Formula & Symmetry & Method & DOS near E$_F$ (about ±0.4 eV) [states/eV per atom] & Voigt–Reuss–Hill shear modulus [GPa] & E$_{Hill}$ [GPa] & Polycrystalline Poisson's ratio ν (Hill average) \\
\hline
Nb$_4$W$_2$C$_5$ & C2 & PBEsol & 0.384 & 171.9 & 427.4 & 0.243 \\